Task: estimate the DFT-PBEsol result for hexagonal Cd₂MnTe₃ in P6₃mc, hexagonal (remark: not the ground state).
Answer: magnetic moment 5.00 μB/formula unit